Calculated properties

| compound | space group | case | method | remark | result |
|---|---|---|---|---|---|
| Ga4GeSb2Te | I-42m | p-type conduction | r²SCAN with spin–orbit coupling | The undoped crystal's own electrons and holes change the coefficient by 10 μV/K or more up to 10¹⁸ per cm³ at 600 K and up to 10¹⁹ at 900 K, and the second set's often at heavier doping and lower temperature too. Those values, of which some even have their sign reversed, hang on the gap, and on giving electrons and holes the same relaxation time. r2SCAN usually makes a gap too narrow. HSE06 gives these bands a gap of 0.74 eV | S (600 K, doping 1e+18 cm⁻³) 318 μV K⁻¹; S (600 K, doping 1e+19 cm⁻³) 302 μV K⁻¹; S (600 K, doping 1e+20 cm⁻³) 141 μV K⁻¹ |
| V3O5F3 | Cc | - | r²SCAN+U | - | VBM offset between the two spin channels 1.70 eV; width of the fully spin-polarized energy window above the CBM 0.56 eV |
| SrAu2ZnGe | Imm2 | - | r2SCAN meta-GGA | - | absorptive part ε_2 of the interband dielectric function averaged from 800 to 2500 nm 19 |
| Ca3Pt7Ga2 | R-3m | - | r2SCAN meta-GGA | - | electronic density of states at the Fermi level N(E_F) 0.35 per eV per atom |
| SrNi2Ga2 | Fddd | - | r2SCAN meta-GGA | - | single-crystal elastic constant C44 4.3 GPa; single-crystal elastic constant C55 28.9 GPa; single-crystal elastic constant C66 5.5 GPa |
| Ag2CuPt2O6 | C2/m | - | HSE06 hybrid DFT | - | highest Cu on-site moment magnitude within atom-centered spheres 0.76 μ_B |
| In2Al2PAs3 | P-4m2 | - | PET-OMAD-S (machine-learned potential) | - | heat of formation -0.31 eV per atom |
| BaZrMoN4 | P21/m | - | r²SCAN shifted to the HSE06 gap | - | n (E ∥ b, λ = 589 nm) 2.60; refractive index at 589 nm normal to the ab plane 2.62; n (E ∥ a, λ = 589 nm) 2.86 |
| Y0.9Sc0.1VO4 | I41/a | random alloy | r2SCAN meta-GGA | - | average nearest-neighbor distance d(Y–O) 2.36 angstrom; average nearest-neighbor distance d(Sc–O) 2.27 angstrom |
| SrCuZrS3 | Cmcm | - | r2SCAN meta-GGA | - | plasma frequency 2.14 eV; v_F,rms 3.18 ×10⁵ m/s; ρ·λ 39.5 ×10⁻¹⁶ Ω m²; lowest Drude plasma frequency 0.56 eV; maximum plasma energy ħω_p 3.41 eV; ρ_0λ along the best axis 17.0 ×10⁻¹⁶ Ω m² |
| Zr3WN6 | Cmc21 | at 600 K | r2SCAN meta-GGA | - | phonon frequency below which 50% of the heat is carried for a grain size of 100 nm 73 cm⁻¹; phonon frequency below which 90% of the heat is carried for a grain size of 100 nm 346 cm⁻¹ |
| NiAs-type titanium(II) sulfide | - | -2.4% biaxial strain in the (10-10) plane, other dimensions held | HSE06 hybrid DFT | - | lowest zone-center optical phonon frequency (negative if imaginary) 280.3 cm⁻¹ |
| Th2OsSi3 | Fmmm | - | r2SCAN meta-GGA | - | nearest-neighbour bond length d(Os–Si) 2.37 angstrom; Si–Si nearest-neighbor distance 2.37 angstrom; nearest-neighbour bond length d(Th–Os) 3.12 angstrom; nearest-neighbour bond length d(Th–Si) 3.17 angstrom |
| Fm-3m Ir(111) on I4/mmm MoSi2(001) | - | - | r²SCAN+rVV10 | - | work of separation per unit area 4.84 J/m^2; shortest nearest-neighbour distance across the interface 2.34 angstrom; ΔΦ (film relative to the substrate) 1.04 eV |
| C6H17BClN | P21 | - | r2SCAN meta-GGA | - | non-SOC r2SCAN band gap 6.32 eV |
| GdRh5 | P6/mmm | - | r2SCAN meta-GGA | - | magnetization 0.80 T; spin polarization at the Fermi level 5 % |
| ordered Zr0.5Ti0.5Zn2 | F-43m | +0.75% biaxial strain in the (001) plane | r2SCAN meta-GGA | without LO-TO splitting | highest optical phonon frequency at Γ 286 cm⁻¹ |
| BaNi2Cu3 | Cmcm | - | GGA-PBEsol | - | density of electronic states g(E) within roughly 0.4 eV on either side of the Fermi level 0.754 states/eV per atom |
| ZrCuSn | P63mc | - | MS2 | - | density of electronic states g(E) within roughly 0.2 eV on either side of the Fermi level 0.377 states/eV per atom |
| LaIn2Bi | P4/mmm | - | r²SCAN+rVV10 | - | electronic density of states at the Fermi level N(E_F) 0.48 per eV per atom |
| AgMgInF6 | P42nm | - | r2SCAN meta-GGA | - | ΔE(VB1–VB2) 0.00 eV |
| orthorhombic vanadia | Pmmn | F substitutional on O (F_O), site 4e at 0.25 0.1 0.49 | HSE06 hybrid DFT | - | (+1/0) CTL above the VBM 2.43 eV; (+1/0) CTL below the CBM 0.83 eV |
| LaZn5(10-10) (P6/mmm) grown on BaTiO3(110) (P4mm) | - | - | r²SCAN+rVV10 | - | shortest nearest-neighbour distance across the interface 2.44 angstrom; interface dipole -0.490 eV |
| Rb3Ho2TmO6 | C2/m | - | r2SCAN meta-GGA | - | number of 2p electrons per oxygen atom in filled states 5.1; occupied O 2p band center relative to the valence band maximum -1.10 eV |
| cubic germanium monosulfide | Fm-3m | - | r2SCAN meta-GGA | - | total solar absorptance of an opaque surface 40 %; VLT (10 nm film) 9 %; absorptive part ε_2 of the interband dielectric function averaged from 800 to 2500 nm 20 |
| AgPS | Pnma | -1.2% biaxial strain in the (001) plane | PET-OMAD-S (machine-learned potential) | without LO-TO splitting | highest optical phonon frequency at Γ 508 cm⁻¹ |
| RbCrF6 | R-3 | - | HSE06 hybrid DFT | doubtful | lowest zone-center optical phonon frequency (negative if imaginary) -181.4 cm⁻¹ |
| Ni3AuSn6 | R-3m | - | r2SCAN meta-GGA | - | bulk elastic modulus 96 GPa |
| K2AgMnBr6 | P21/c | - | r²SCAN+U+rVV10 | - | EFG tensor eigenvalue V_zz for Mn 1.11 ×10²¹ V/m²; quadrupole asymmetry parameter for manganese 0.59; absolute value of eQV_zz/h at the manganese nucleus 8.85 MHz; maximum manganese nuclear quadrupole resonance (NQR) frequency 2.51 MHz |
| Cu4Sn2Se3STe2 | P1 | - | GGA-PBEsol | - | lowest zone-center optical phonon frequency (negative if imaginary) 33.50 cm⁻¹ |
| ZrIrBi | F-43m | electron carriers | HSE06 with spin–orbit coupling | - | S (900 K, doping 1e+18 cm⁻³) -379 μV K⁻¹; S (900 K, doping 1e+19 cm⁻³) -225 μV K⁻¹; S (900 K, doping 1e+20 cm⁻³) -99 μV K⁻¹ |
| C15H19NO5 | P-1 | - | r²SCAN+rVV10 | - | number of 2p electrons per carbon atom in filled states 2.8; occupied C 2p band center relative to the valence band maximum -4.11 eV; number of 1s electrons per hydrogen atom in filled states 0.7; occupied H 1s band center relative to the valence band maximum -4.40 eV; number of 2p electrons per oxygen atom in filled states 4.5; occupied O 2p band center relative to the valence band maximum -3.32 eV |